{"compound": "3R beta-CuCNS", "space_group": "R3m", "method": "PET-OMAD-S (machine-learned potential)", "lowest optical phonon at the zone centre (negative if imaginary) [cm⁻¹]": 117.2, "mean linear thermal expansion coefficient at 300 K [10⁻⁶/K]": 7.571, "thermal expansion coefficient across the c axis at 300 K [10⁻⁶/K]": 16.01, "thermal expansion coefficient along the c axis at 300 K [10⁻⁶/K]": -9.312, "mean Grüneisen parameter at 300 K": 0.525, "heat capacity at constant pressure at 300 K [J/(mol K)]": 78.28}
{"compound": "Ti6MnSb2", "space_group": "P-62m, No. 189", "method": "PBEsol+DMFT", "electronic heat capacity coefficient γ [mJ/(mol K²)]": 28.791}
{"compound": "SrCo2GeP", "space_group": "I4mm", "method": "PBEsol+DMFT", "electronic heat capacity coefficient γ [mJ/(mol K²)]": 8.340}
{"compound": "MgBe3Se4", "space_group": "P-43m", "method": "GGA-PBEsol", "mean electronic relative permittivity": 5.812, "mean linear thermal expansion coefficient at 300 K [10⁻⁶/K]": 6.913, "mean Grüneisen parameter at 300 K": 0.794, "heat capacity at constant pressure at 300 K [J/(mol K)]": 168.16, "entropy at 298.15 K [J/(mol K)]": 199.76, "long-wavelength refractive index (mean over directions)": 2.411}
{"compound": "Ba2CoZn4", "space_group": "I4/mmm, No. 139", "method": "r²SCAN", "energy above hull [meV/atom]": 135, "cohesive energy [eV/atom]": 2.16, "states at Fermi level [per eV per atom]": 0.40, "unenhanced Sommerfeld coefficient [mJ/(mol K²)]": 6.65, "density [g/cm³]": 5.17}
{"compound": "TiGe3O8", "space_group": "C222", "method": "r²SCAN", "mean linear thermal expansion coefficient at 300 K [10⁻⁶/K]": 3.794, "mean Grüneisen parameter at 300 K": 0.826, "heat capacity at constant pressure at 300 K [J/(mol K)]": 209.6, "entropy at 298.15 K [J/(mol K)]": 175.4}
{"compound": "Sc4RhCu2Pb", "space_group": "R-3m", "system": "on the lattice of Sc4RhCu2Ga", "method": "PBEsol+DMFT", "electronic heat capacity coefficient γ [mJ/(mol K²)]": 16.184}
{"compound": "Sr2UHfN4", "space_group": "P2/m", "method": "r²SCAN", "energy above hull [meV/atom]": 24, "cohesive energy [eV/atom]": 5.83, "states at Fermi level [per eV per atom]": 0.36, "unenhanced Sommerfeld coefficient [mJ/(mol K²)]": 6.80, "density [g/cm³]": 8.79, "formation energy with spin-orbit coupling [eV/atom]": -1.521}
{"compound": "alpha-KAlH4", "method": "r²SCAN", "isochoric heat capacity (50 K) [J/(mol K)]": 27.0, "isochoric heat capacity (100 K) [J/(mol K)]": 48.0, "isochoric heat capacity (200 K) [J/(mol K)]": 69.0, "isochoric heat capacity (298 K) [J/(mol K)]": 84.0, "isochoric heat capacity (600 K) [J/(mol K)]": 113.4, "isochoric heat capacity (1000 K) [J/(mol K)]": 131.4}
{"compound": "W7MoSe16", "space_group": "P-6m2, No. 187", "method": "r²SCAN+rVV10", "vibrational entropy (50 K) [J/(mol K)]": 62, "vibrational entropy (100 K) [J/(mol K)]": 216, "vibrational entropy (200 K) [J/(mol K)]": 514, "vibrational entropy (298 K) [J/(mol K)]": 725, "vibrational entropy (600 K) [J/(mol K)]": 1126, "vibrational entropy (1000 K) [J/(mol K)]": 1428}
{"compound": "CoMnV4O12", "space_group": "P1, No. 1", "method": "r²SCAN+U", "vibrational entropy (50 K) [J/(mol K)]": 29, "vibrational entropy (100 K) [J/(mol K)]": 99, "vibrational entropy (200 K) [J/(mol K)]": 245, "vibrational entropy (298 K) [J/(mol K)]": 364, "vibrational entropy (600 K) [J/(mol K)]": 623, "vibrational entropy (1000 K) [J/(mol K)]": 839}
{"compound": "RhCuZn3", "space_group": "Cmcm, No. 63", "method": "r²SCAN", "energy above hull [meV/atom]": 62, "cohesive energy [eV/atom]": 3.01, "states at Fermi level [per eV per atom]": 0.25, "unenhanced Sommerfeld coefficient [mJ/(mol K²)]": 3.00, "density [g/cm³]": 9.13}